Calculated properties

We ran r2SCAN with HSE06 band edges on the Oᵢ defect in Y₃ScO₆ (R3̄) (in the growth that favours it most) and found that its ΔHf (EF = E_VBM + Eg/2) is 0.63 eV.
We ran r2SCAN with HSE06 band edges on the S_Se defect in BiCoSe (P2₁3) (in the growth that favours it most) and found that its ΔHf (EF = E_VBM + Eg/2) is 0.20 eV.
We ran r2SCAN+rVV10 with HSE06 band edges on the N_As defect in Ba₂GeAs₂ (P2₁/c) (site 4e at 0.24 0.6 0.66, in the growth that favours it most) and found that its ΔHf (EF = E_VBM + Eg/2) is 1.52 eV.
When the Mg_Y defect in Y₅ScN₆ (C2/m) (site 4g at 0 0.34 0, in the growth that favours it most) is calculated with r2SCAN with HSE06 band edges, the ΔHf (EF = E_VBM + Eg/2) is 1.23 eV.
We ran r2SCAN with HSE06 band edges on the Li_Mg defect in CaMgSi (Pnma) (in the growth that favours it most) and found that its ΔHf (EF = E_VBM + Eg/2) is -0.11 eV.
When the Se_In defect in In₂Se₃ (Imm2) (in the growth that favours it most) is calculated with r2SCAN+rVV10 with HSE06 band edges, the ΔHf (EF = E_VBM + Eg/2) is 1.43 eV.
When the Va_S defect in InS (R3m) (site 3a at 0 0 0.5, in the growth that favours it most) is calculated with r2SCAN+rVV10 with HSE06 band edges, the ΔHf (EF = E_VBM + Eg/2) is 1.09 eV.
We ran r2SCAN+rVV10 with HSE06 band edges on In vacancy in CuAu-ordered InAlAs2 (P-4m2) (in the growth that favours it most) and found that its ΔHf (EF = E_VBM + Eg/2) is 2.74 eV.
We ran r2SCAN with HSE06 band edges on the Liᵢ defect in RhF₃ (R3̄c) (in the growth that favours it most) (remark: further charges may be stable) and found that its ΔHf (EF = E_VBM + Eg/2) is 0.70 eV.
We ran r2SCAN with HSE06 band edges on the Va_Cd defect in ordered Cd₀.₂Zn₀.₈O (I4̄m2) (in the growth that favours it most) (remark: further charges may be stable) and found that its ΔHf (EF = E_VBM + Eg/2) is 3.84 eV.
When interstitial H in Hf2RuPdBi2 (I-42d) (in the growth that favours it most) is calculated with r2SCAN with HSE06 band edges, the ΔHf (EF = E_VBM + Eg/2) is 1.01 eV.
We ran r2SCAN with HSE06 band edges on the Sn_In defect in brownmillerite-type Sr₂In₂O₅ (site 4a at 0 0 0.49, in the growth that favours it most) and found that its ΔHf (EF = E_VBM + Eg/2) is -0.86 eV.
We ran r2SCAN+rVV10 with HSE06 band edges on the N_Te defect in ordered Sn₀.₅Ge₀.₅Te (R3m) (site 3a at 0 0 0.78, in the growth that favours it most) and found that its ΔHf (EF = E_VBM + Eg/2) is 2.15 eV.
We ran r2SCAN+rVV10 with HSE06 band edges on interstitial H in K2Te3 (Pnma) (in the growth that favours it most) and found that its ΔHf (EF = E_VBM + Eg/2) is 1.71 eV.
When the Va_Tl defect in Tl₃BSe₃ (P2₁/m) (site 2e at 0.19 0.25 0.02, in the growth that favours it most) is calculated with r2SCAN+rVV10 with HSE06 band edges, the ΔHf (EF = E_VBM + Eg/2) is 0.27 eV.
When the Dy_Zr defect in polar orthorhombic ZrO₂ (in the growth that favours it most) is calculated with r2SCAN with HSE06 band edges, the ΔHf (EF = E_VBM + Eg/2) is -0.13 eV.